First-principles data

[DFT (PBEsol)] R8 Ge: cell volume V (hexagonal axes, 24 atoms) = 493.8 Å³
[r2SCAN meta-GGA] Bi2 Hg1 Np1 O8 (Cmmm, #65): volume of the unit cell (Z = 2) = 366.7 Å³, volume per atom = 15.28 Å³